First-principles data

DFT-HSE06 run on RbCd(CO3)F in P-6m2, (0001) surface, ending in RbF over CdCO3, from the bulk band edges finished: surface electron affinity χ = 1.54 eV
DFT-HSE06 run on CaYCuS3 in Cmcm, (001) surface, ending in half a plane of CaCuS over S, from the bulk band edges finished: surface electron affinity χ = 3.33 eV
DFT-HSE06 run on monoclinic CH₃CoNa₃O₇P₂(110) surface in P2₁/m, #11, terminated by HO (out of NaHO₂), with Co beneath, from the bulk band edges finished: surface electron affinity χ = 0.25 eV
DFT-HSE06 run on trigonal ordered Mg₀.₂Zn₀.₈S(101̄0) surface in P3m1, #156, Mg₂Zn₃S₅-terminated, with Zn₅S₅ beneath, from the bulk band edges finished: surface electron affinity χ = 3.07 eV
DFT (LDA) run on Ga2SSeTe in Cm, (010) surface, 9.7 Å film finished: surface electron affinity χ = 4.12 eV
DFT-HSE06 run on hexagonal Na₂MgSn(101̄1) surface in P6₃/mmc, #194, Na-terminated, with NaMg beneath, from the bulk band edges finished: surface electron affinity χ = 2.59 eV
HISS run on rhombohedral ordered Cd₀.₂₅Zn₀.₇₅S(112̄0) surface in R3m, #160, 7.7 Å thin film finished: surface electron affinity χ = 3.35 eV
DFT-r2SCAN run on monoclinic Zn₂Si₂AsP₃(100) surface in C2, #5, terminated by half a layer of P, with ZnSi beneath, from the bulk band edges finished: surface electron affinity χ = 4.32 eV